Compound  Symmetry  System  Theory  Result
AlBN2  P-4m2  +1% biaxial strain in the (001) plane  DFT (PBEsol)  lowest Γ-point phonon frequency excluding acoustic modes (imaginary reported as negative) 235.4 cm^-1; κl,avg (300 K) 113.4 W m-1 K-1; phonon thermal conductivity κph in the plane normal to c at 300 K 130.9 W m-1 K-1; c-axis κ_lat at 300 K 78.49 W m-1 K-1; direction-averaged lattice contribution to the thermal conductivity at 300 K with every element isotopically pure 116.4 W m-1 K-1
6R-PbI2  R-3m  holes  r2SCAN+SOC  (PF/τ)_max (300 K) 26 ×10¹⁰ W/(m K² s); (PF/τ)_max (600 K) 52 ×10¹⁰ W/(m K² s); (PF/τ)_max (900 K) 66 ×10¹⁰ W/(m K² s)
CaPdF6 (01-12) on ZnGeN2 (010)  -  -  r2SCAN+rVV10  work per unit area to separate the interface into two free surfaces 1.03 J m-2; shortest film–substrate distance 1.78 Å; interfacial dipole 1.38 eV
NbAg2  P6/mmm, #191  -  r2SCAN+D3(BJ)+SOC  density of states N(E) averaged over approximately EF ± 0.4 eV 0.359 states/eV per atom
LaVSi3  P63/mmc, #194  -  r2SCAN meta-GGA  maximum ρλ over the transport axes 148 ×10⁻¹⁶ Ω m²
calcite-type FeBO3  R-3c  -  HSE06 hybrid DFT  formation energy per atom -2.1 eV/atom
Cs5Au2OI  Immm, #71  -  r2SCAN+rVV10  effective electron mass in the c direction 1.0 m0; me* along a 1.1 m0; electron effective mass along the b axis 1.1 m0
(001) NbCuGa2 surface  P4/mmm, #123  outermost layer 2 Ga, subsurface NbCu  r2SCAN meta-GGA  workfunction 4.8 eV